Task: estimate the r2SCAN result for Al2Ga9Y3 (Immm, orthorhombic).
Answer: net magnetisation 0.00 μB per formula unit

Task: estimate the HSE06 result for PrSbTe (P4/nmm, tetragonal) (remark: other calculations of this phase find no net moment).
Answer: total spin moment 1.96 μB per formula unit

Task: estimate the SCAN result for NbTiO4 (I-4m2, tetragonal).
Answer: total magnetic moment 0.66 μB per formula unit

Task: estimate the r2SCAN result for dilithium oxide (Li2O) (P6_3/mmc, hexagonal).
Answer: magnetic moment 0.00 μB per formula unit

Task: estimate the r2SCAN result for ScCoSr2AsO3 (P4/nmm, tetragonal).
Answer: total magnetic moment per formula unit 0.58 μB

Task: estimate the r2SCAN result for Pt2Mo-type Ni2Mo.
Answer: magnetic moment per formula unit 0.00 μB

Q: What does r2SCAN+rVV10 give for IrCd8Hg7Se8S8 (P1, triclinic)?
A: The magnetic moment per formula unit is 0.00 μB.

Q: What does r2SCAN give for Nb2Si (Pnma, orthorhombic)?
A: The total spin moment is 0.00 μB per formula unit.

Q: What does r2SCAN+U+rVV10 give for manganous chloride (MnCl2) (Pnnm, orthorhombic)?
A: The total magnetic moment per formula unit is 0.00 μB.

Task: estimate the r2SCAN result for Be13C5N2 (P4/mmm, tetragonal).
Answer: total magnetic moment per formula unit 0.00 Bohr magnetons

Q: What does r2SCAN give for Cd2SeS (R3m, rhombohedral)?
A: The magnetic moment is 0.00 μB per formula unit.

Task: estimate the r2SCAN+U result for RhVOF4 (Pc) (remark: the magnetic order is undecided).
Answer: total magnetic moment per formula unit 2.00 μB

Task: estimate the PBE+U result for InZn2Eu2 (P4/mbm, tetragonal) (remark: another spin order may be lower).
Answer: net magnetisation 14.64 μB per formula unit

Task: estimate the r2SCAN+rVV10 result for NaThPo2 (Fm-3m).
Answer: magnetic moment 0.9 μB per formula unit

Q: What does r2SCAN give for GaBeCuSe3 (C222_1, orthorhombic)?
A: The net magnetic moment is 0.00 μB/formula unit.

Q: What does PBE give for HgCuLuSe3 (P6_3mc, hexagonal)?
A: The magnetic moment is 0.00 μB/formula unit.

Task: estimate the r2SCAN+rVV10 result for Ir2AsPO8 (Imm2, orthorhombic).
Answer: magnetic moment 0.00 μB/formula unit

Task: estimate the HSE06 result for NiCo5Fe2 (I4/mmm, tetragonal).
Answer: magnetic moment per formula unit 16.77 μB

Q: What does r2SCAN give for Al3Ga3Zn5 (R3m, rhombohedral)?
A: The total magnetic moment per formula unit is 0.00 μB.

Task: estimate the r2SCAN result for Sn2Rh3Ba (P6/mmm, hexagonal).
Answer: total spin moment 0.00 μB per formula unit

Task: estimate the r2SCAN result for W2CrO9 (P4/mmm).
Answer: total spin moment 0.00 μB per formula unit

Q: What does r2SCAN+rVV10 give for Cu15CoLa16Sb32 (I-42m, tetragonal) (remark: the magnetic order is undecided)?
A: The magnetic moment is 0.00 μB per formula unit.

Q: What does r2SCAN give for CuRhCsAs2 (I-4m2, tetragonal)?
A: The magnetic moment per formula unit is 0.00 μB.

Task: estimate the r2SCAN result for LiPd2Be15 (P3m1).
Answer: net moment per formula unit 0.00 μB